When NiIr2O5 (Cm) is calculated with r2SCAN+U, the formation energy is -1.0 eV per atom.